| formula | symmetry | case | method | remark | result |
|---|---|---|---|---|---|
| majindeite (Mg2Mo3O8) | - | native Mo interstitial (Mo_i), at the defect's most favorable μ limit | r2SCAN with HSE06 band edges | - | formation energy in the +1 charge state with the Fermi level at the valence band maximum 0.84 eV |
| Na3As-type Li3P | - | Cu interstitial defect (Cu_i), at the defect's most favorable μ limit | r2SCAN with HSE06 band edges | - | formation energy in the +2 charge state with the Fermi level at the valence band maximum 0.72 eV |
| RbZn(HSeO3)2Cl | P2/c | N on O's site, site 4g at 0.25 0.45 0.12, in the growth that favours it most | r2SCAN with HSE06 band edges | - | formation energy in the +1 charge state with the Fermi level at the valence band maximum 3.45 eV; formation energy in the 0 charge state with the Fermi level at the valence band maximum 4.26 eV; formation energy in the -1 charge state with the Fermi level at the valence band maximum 5.89 eV |
| Ba2NdSbO6 | R-3, rhombohedral | H interstitial defect (H_i), at the defect's most favorable μ limit | r2SCAN with HSE06 band edges | - | formation energy in the +1 charge state with the Fermi level at the valence band maximum -1.56 eV; formation energy in the 0 charge state with the Fermi level at the valence band maximum 3.29 eV; formation energy in the -1 charge state with the Fermi level at the valence band maximum 6.32 eV |
| AgCuS | Pnma, orthorhombic | Cu monovacancy (VCu), at the defect's most favorable μ limit | r2SCAN with HSE06 band edges | - | formation energy in the 0 charge state with the Fermi level at the valence band maximum 0.62 eV; formation energy in the -1 charge state with the Fermi level at the valence band maximum 0.65 eV |
| MgHgSi2P4 | I-4 | Co on Mg's site, in the growth that favours it most | r2SCAN with HSE06 band edges | - | formation energy in the +3 charge state with the Fermi level at the valence band maximum 1.74 eV; formation energy in the +2 charge state with the Fermi level at the valence band maximum 1.52 eV; formation energy in the +1 charge state with the Fermi level at the valence band maximum 1.20 eV; formation energy in the 0 charge state with the Fermi level at the valence band maximum 1.50 eV; formation energy in the -1 charge state with the Fermi level at the valence band maximum 3.00 eV; formation energy in the -2 charge state with the Fermi level at the valence band maximum 5.57 eV |
| wurtzite BeSe | - | Mn-for-Be substitution (MnBe), at the defect's most favorable μ limit | r2SCAN with HSE06 band edges | further charges may be stable | formation energy in the -1 charge state with the Fermi level at the valence band maximum 4.23 eV; formation energy in the -2 charge state with the Fermi level at the valence band maximum 9.06 eV |
| HgCdTeSe | R3m, rhombohedral | Te-on-Se antisite defect (TeSe), at the defect's most favorable μ limit | r2SCAN+rVV10 with HSE06 band edges | Its formation energy is below zero at every Fermi level, so either the crystal takes up this defect in bulk, or a competing phase that would limit it isn't listed | formation energy in the 0 charge state with the Fermi level at the valence band maximum -0.22 eV |
| ordered Hf0.75Zr0.25O2 | P1, triclinic | native O interstitial (O_i), at the defect's most favorable μ limit | r2SCAN with HSE06 band edges | - | formation energy in the +2 charge state with the Fermi level at the valence band maximum 1.85 eV; formation energy in the +1 charge state with the Fermi level at the valence band maximum 1.94 eV; formation energy in the 0 charge state with the Fermi level at the valence band maximum 2.72 eV; formation energy in the -1 charge state with the Fermi level at the valence band maximum 5.34 eV; formation energy in the -2 charge state with the Fermi level at the valence band maximum 7.16 eV |
| beta-NaGaO2 | - | Ga monovacancy (VGa), at the defect's most favorable μ limit | r2SCAN with HSE06 band edges | further charges may be stable | formation energy in the -3 charge state with the Fermi level at the valence band maximum 15.19 eV |
| InSb2S4Cl | C2/m, monoclinic | In monovacancy (VIn), at the defect's most favorable μ limit | r2SCAN+rVV10 with HSE06 band edges | further charges may be stable | formation energy in the +3 charge state with the Fermi level at the valence band maximum -0.29 eV; formation energy in the +2 charge state with the Fermi level at the valence band maximum -0.04 eV; formation energy in the +1 charge state with the Fermi level at the valence band maximum 0.67 eV; formation energy in the 0 charge state with the Fermi level at the valence band maximum 2.26 eV; formation energy in the -1 charge state with the Fermi level at the valence band maximum 2.79 eV; formation energy in the -3 charge state with the Fermi level at the valence band maximum 4.76 eV |
| KS2O3 | Cc, monoclinic | H interstitial defect (H_i), at the defect's most favorable μ limit | r2SCAN with HSE06 band edges | - | formation energy in the +1 charge state with the Fermi level at the valence band maximum -0.91 eV; formation energy in the 0 charge state with the Fermi level at the valence band maximum 1.38 eV; formation energy in the -1 charge state with the Fermi level at the valence band maximum 3.99 eV |